Simulation summary

Calculations on Sc₆CuAu₅ (Cmmm) with r2SCAN yield a distance to the convex hull of 3 meV atom⁻¹, an atomization energy per atom of 4.53 eV per atom, a total DOS at the Fermi energy of 0.61 per eV per atom, a band value of the electronic specific heat coefficient of 17.3 mJ/(mol K²), a crystallographic density D_x of 9.58 g/cc and a SOC-corrected formation energy of -0.794 eV per atom.

Calculations on GaTi₃VSe₈ (R3m) with r2SCAN yield a distance to the convex hull of 0.0 meV atom⁻¹, an atomization energy per atom of 4.39 eV per atom, a total DOS at the Fermi energy of 0.19 per eV per atom, a band value of the electronic specific heat coefficient of 5.9 mJ/(mol K²) and a crystallographic density D_x of 5.23 g/cc.

Calculations on V₃Cr (Fm-3m) with PBEsol yield a mean linear expansion coefficient α at 300 K of 7.616 ppm/K, a heat-capacity-weighted average of the mode Grüneisen parameters at 300 K of 1.571, a C_p(300 K) of 95.32 J/(mol K) and an entropy S at T = 298.15 K of 106.44 J/(mol K).

With r2SCAN, we obtain for CoIrPt (I4mm) a distance to the convex hull of 103 meV atom⁻¹, an atomization energy per atom of 5.83 eV per atom, a total DOS at the Fermi energy of 1.10 per eV per atom, a band value of the electronic specific heat coefficient of 7.74 mJ/(mol K²), a crystallographic density D_x of 18.2 g/cc and a SOC-corrected formation energy of 0.006 eV per atom.

With r2SCAN, we obtain for RuRh₂IrGa₄ (R-3m) a distance to the convex hull of 3 meV atom⁻¹, an atomization energy per atom of 5.06 eV per atom, a total DOS at the Fermi energy of 0.18 per eV per atom, a band value of the electronic specific heat coefficient of 3.44 mJ/(mol K²), a crystallographic density D_x of 11.92 g/cc and a SOC-corrected formation energy of -0.594 eV per atom.

With r2SCAN, we obtain for Ca₃RhIn₂ (C2/c) a distance to the convex hull of 71 meV atom⁻¹, an atomization energy per atom of 3.23 eV per atom, a total DOS at the Fermi energy of 0.42 per eV per atom, a band value of the electronic specific heat coefficient of 6.00 mJ/(mol K²) and a crystallographic density D_x of 4.64 g/cc.

With r2SCAN+U, we obtain for Ba₃Mn₂MoO₉ (P-3m1) a distance to the convex hull of 9 meV atom⁻¹, a total DOS at the Fermi energy of 0.03 per eV per atom, a band value of the electronic specific heat coefficient of 1.1 mJ/(mol K²) and a crystallographic density D_x of 6.43 g/cc.

Calculations on TiV2O7 (C2) with r2SCAN, harmonic yield a ratio of upper to lower edge energy of the lowest-energy phonon gap with the r2SCAN meta-GGA (taken as 1 if gapless) of 1.13, a vibrational zero-point energy at the r²SCAN level of 75.5 meV atom⁻¹ and a lattice vibrational entropy (r2SCAN, T = 298 K) of 189 J/(mol K).

With r2SCAN, we obtain for SrZrGeO₅ (C2/c) a heat capacity at 50 K and constant volume of 28.0 J/(mol K), a heat capacity at 100 K and constant volume of 69.6 J/(mol K), a heat capacity at 200 K and constant volume of 124.0 J/(mol K), a heat capacity at 298 K and constant volume of 152.8 J/(mol K), a heat capacity at 600 K and constant volume of 184.8 J/(mol K) and a heat capacity at 1000 K and constant volume of 193.6 J/(mol K).

With PET-MAD, harmonic, at constant volume, on a structure that the potential relaxed and DFT didn't, we obtain for BaHgGe2O6 (P-1) a harmonic vibrational heat capacity at T = 298 K using a machine-learning force field (MLFF) of 192 J/(mol K).

Calculations on Ni₂Ga (P-3m1) with r2SCAN yield a distance to the convex hull of 26 meV atom⁻¹, an atomization energy per atom of 4.35 eV per atom, a total DOS at the Fermi energy of 0.46 per eV per atom, a band value of the electronic specific heat coefficient of 3.27 mJ/(mol K²) and a crystallographic density D_x of 9.10 g/cc.

With r2SCAN, we obtain for La₄Pd₃Au (Pmm2) a distance to the convex hull of 4 meV atom⁻¹, an atomization energy per atom of 4.78 eV per atom, a total DOS at the Fermi energy of 0.81 per eV per atom, a band value of the electronic specific heat coefficient of 15.20 mJ/(mol K²), a crystallographic density D_x of 8.49 g/cc and a SOC-corrected formation energy of -0.861 eV per atom.

With PBEsol+DMFT, we obtain for Ir3RuO8 (Immm) (+1% uniaxial strain along [100]) an electronic specific heat coefficient of 18.05 mJ/(mol K²).

With PBEsol+DMFT, we obtain for Co4PtNi4 (I4/mmm) (-2.4% uniaxial strain along [100]) an electronic specific heat coefficient of 208.35 mJ/(mol K²).

With r2SCAN+rVV10, we obtain for Ga₂TeSeS (Cc) a lattice vibrational entropy at 50 K of 28.0 J/(mol K), a lattice vibrational entropy at 100 K of 70.0 J/(mol K), a lattice vibrational entropy at 200 K of 135.5 J/(mol K), a lattice vibrational entropy at 298 K of 180.0 J/(mol K), a lattice vibrational entropy at 600 K of 264.0 J/(mol K) and a lattice vibrational entropy at 1000 K of 327.0 J/(mol K).

With r2SCAN, we obtain for Zr6MnAu2 (P-62m) a distance to the convex hull of 92 meV atom⁻¹, an atomization energy per atom of 5.17 eV per atom, a total DOS at the Fermi energy of 0.95 per eV per atom, a band value of the electronic specific heat coefficient of 20.25 mJ/(mol K²), a crystallographic density D_x of 8.97 g/cc and a SOC-corrected formation energy of -0.288 eV per atom.